{"compound": "Pd3Ge", "space_group": "Fm-3m", "method": "SCAN+rVV10", "unit cell volume (16 atoms) [Å³]": 232.4, "volume per atom [Å³]": 14.52}
{"compound": "YAl2Si2", "space_group": "P-3m1", "method": "vdW-DF-C09", "unit-cell volume [Å³]": 99.49, "number of atoms in the cell": 5}
{"compound": "Al3N2P", "space_group": "I-4m2", "method": "DFT-LDA", "conventional cell volume (Z = 2) [Å³]": 154.0, "volume per atom [Å³]": 12.83}
{"compound": "Ti4CoCu3", "space_group": "I4mm", "method": "EAM (force field)", "unit cell volume (16 atoms) [Å³]": 234.7, "volume per atom [Å³]": 14.67}